Computed values

crystal & space group & method & remark & result \\
\hline
Ba2SrSbN & P4/mmm & r2SCAN+rVV10 & - & Ba 5d contribution to N(EF) in states per eV per Ba atom 0.022; Sr 4d contribution to N(EF) in states per eV per Sr atom 0.008; Sb 5s contribution to N(EF) in states per eV per Sb atom 0.001; Sb 5p contribution to N(EF) in states per eV per Sb atom 0.004; N 2p contribution to N(EF) in states per eV per N atom 0.13 \\
Si6Ge5C & P31m & AM05 & doubtful: it includes the strain energy of another functional's geometry & enthalpy of mixing ΔH_mix from the P63mc end members SiC and SiGe 104.7 meV/atom \\